Calculated properties

BaY2O2 (space group I4/mmm) | HSE06 (remark: without LO-TO splitting) | top zone-centre optical mode: 496 cm⁻¹